Simulation summary

Within MS-B86bl, Ir6ZnAl5 (Cmmm) (remark: doubtful: it includes the strain energy of another functional's geometry) is found to have a ΔEf of -0.9 eV per atom.